defect chalcopyrite HgGa2S4 | TASK | computed E_g,dir^TASK − E_g,fund^TASK 0.00 eV